First-principles data

Cs2Na2Mg4SbAs3 [I4mm], -1.2% biaxial strain in the (001) plane | PBEsol | energy relative to the unstrained cell: 1.540 meV/atom | mean in-plane stress, positive in tension: -0.704 GPa
B2 NiAl [Pm-3m, #221], +2% uniaxial strain along [110], other dimensions held | PBEsol | lowest optical phonon at the zone centre (negative if imaginary): 277.6 cm⁻¹
tetragonal LiKSTe₄ [I-4, #82] | PBEsol (remark: doubtful: it relaxed to a cell whose proportions differ from the given one's by over 8%) | lowest optical phonon at the zone centre (negative if imaginary): -92.60 cm⁻¹
hexagonal TiCrP [P-62m, #189] | r2SCAN | interband ε2 (3 eV): 23 | interband ε2 (5 eV): 6.7
ZrTiMo2Ge2 [Pmn21] | mBEEF (remark: doubtful: it includes the strain energy of another functional's geometry) | energy of mixing from ZrMoGe and TiMoGe in the Pnma structure: 12.09 meV/atom
monoclinic LaRhTiO₆ [C2, #5] | r2SCAN | mean electron mass: 8.30 m_e
cubic Sc₃InO₆ [Ia-3, #206] | r2SCAN | density: 4.70 g/cm³ | energy above competing phases: 21 meV/atom | cohesive energy: 6.49 eV/atom
cubic Ca₆HfO₈ [Fm-3m, #225], hydrogen interstitial defect (Hᵢ), in the growth that favours it most | r²SCAN with HSE06 band edges | formation energy with Fermi level at valence band top (charge +1): -2.00 eV | formation energy with Fermi level at valence band top (charge 0): 2.98 eV | formation energy with Fermi level at valence band top (charge -1): 6.28 eV
hexagonal NiRu₄P₃ [P6₃mc, #186] | r2SCAN | elastic constant (C11): 358 GPa | elastic constant (C12): 218 GPa | elastic constant (C13): 178 GPa | elastic constant (C33): 324 GPa | elastic constant (C44): 132 GPa
orthorhombic ZrNb₃ [Immm, #71] | r2SCAN | elastic constant (C44): 43.1 GPa | elastic constant (C55): 13.7 GPa | elastic constant (C66): 30.3 GPa
orthorhombic FePd₅Al₂ [Pbam, #55] | r2SCAN | mean Bader charge (Fe): 0.72 e | mean Bader charge (Pd): -0.85 e | mean Bader charge (Al): 1.78 e
tetragonal ZrTaV₂Ge₂ [P4mm, #99] | r2SCAN | electrons per atom (filled shells, Zr 4d): 3.2 | band centre from the Fermi level (filled shells, Zr 4d): -2.39 eV | electrons per atom (filled shells, Ta 5d): 4.1 | band centre from the Fermi level (filled shells, Ta 5d): -2.39 eV | electrons per atom (filled shells, V 3d): 4.0 | band centre from the Fermi level (filled shells, V 3d): -1.80 eV
P21/m ZrTe3(10-1) on F-43m HfPdSn(110) | r²SCAN+rVV10 with HSE06 band edges (remark: this method failed a lab check: a barrier's change between two metals on one substrate) | electron barrier: 0.19 eV | hole barrier: 0.40 eV
monoclinic Ca₂NiN₂ [C2/m, #12] | r2SCAN | lowest optical phonon at the zone centre (negative if imaginary): 137.2 cm⁻¹
tetragonal MgInSn₆ [P4/mmm, #123] | r2SCAN | plasma frequency: 7.64 eV | rms Fermi velocity: 11.2 ×10⁵ m/s | resistivity times mean free path: 10.0 ×10⁻¹⁶ Ω m² | lowest plasma frequency: 7.51 eV | highest plasma frequency: 7.90 eV | resistivity times mean free path along best axis: 9.49 ×10⁻¹⁶ Ω m²
orthorhombic SrSnO₃ [Imma, #74] | HSE06 | lattice constant a: 5.718 Å | lattice constant b: 8.050 Å | lattice constant c: 5.756 Å | density: 6.375 g/cm³ | mean distance to the nearest neighbour: 2.144 Å | shortest distance from Sn to its first shell of neighbours: 2.054 Å; vs measured: SrSnO3 (perovskite, Pnma): density 6.434 g/cm³ (from unit-cell volume)
tetragonal ordered ScIn₀.₇₅Al₀.₂₅ [P4/mmm, #123], neutral indium vacancy (V(In)) | r2SCAN | change of the net moment by a vacancy: 0.14 μB
monoclinic Y₆CAs₂S₃ [C2/m, #12] | r2SCAN | density of states within about 0.4 eV of the Fermi level: 0.255 states/eV per atom
rhombohedral BaB₂S₄ [R-3, #148] | r²SCAN+rVV10 | field gradient Vzz (B): 2.47 ×10²¹ V/m² | field gradient's asymmetry (B): 0.28 | quadrupole coupling size (B): 2.42 MHz | highest NQR line (B): 1.23 MHz
monoclinic Pb(NH₃)₂Cl₂ [C2/m, #12] | r²SCAN shifted to the HSE06 gap+SOC | refractive index at long wavelengths: 1.77 | electronic permittivity: 3.15 | refractive index at 589 nm: 1.83 | birefringence at long wavelengths: 0.106 | birefringence at 589 nm: 0.122 | Abbe number: 21
Fm-3m Ir(100) on Fm-3m MgS(100) | r²SCAN+rVV10 | shortest distance across: 2.42 Å | interface dipole: 2.34 eV
tetragonal LiBaHgGaPo₄ [I-4, #82] | HSE06+D3 | volume: 33 Å³/atom
orthorhombic ScCo₂GeC [Cmcm, #63] | r2SCAN | mean Bader basin volume (Sc): 10.3 Å³ | mean Bader basin volume (Co): 12.1 Å³ | mean Bader basin volume (Ge): 15.6 Å³ | mean Bader basin volume (C): 12.4 Å³
KLiTcF6 [P-31c] | r²SCAN shifted to the HSE06 gap | refractive index at long wavelengths: 1.47 | electronic permittivity: 2.17 | refractive index at 589 nm: 1.49 | birefringence at long wavelengths: 0.014 | birefringence at 589 nm: 0.014 | Abbe number: 60
monoclinic ZrScRh₁₀ [C2/m, #12], -2.25% uniaxial strain along [100] | WC | density of states within about 0.4 eV of the Fermi level: 1.146 states/eV per atom
CePu2O6 [P-3m1] | r²SCAN+U | calculated band gap: 1.6 eV
(10-2)-oriented monoclinic PdRhO₄ surface [P2/m, #10] | r2SCAN | surface energy: 1.4 J/m2
tetragonal LaPdBeN [P4/nmm, #129] | r2SCAN | plasma frequency: 4.64 eV | rms Fermi velocity: 7.20 ×10⁵ m/s | resistivity times mean free path: 17.1 ×10⁻¹⁶ Ω m² | lowest plasma frequency: 4.10 eV | highest plasma frequency: 4.89 eV | resistivity times mean free path along best axis: 15.6 ×10⁻¹⁶ Ω m²
ZnSe(110) covered by ErAu | r2SCAN | interface energy: -0.78 J/m²
tetragonal Zn₂PbSiAs₄ [I-4, #82] | r2SCAN | bulk modulus: 64 GPa
monoclinic Cs₃Rb₂ReO₆ [C2/m, #12] | r2SCAN | distance to the next valence band: 0.01 eV
monoclinic CsAgF₅ [C2/m, #12] | PBEsol | volume: 18 Å³/atom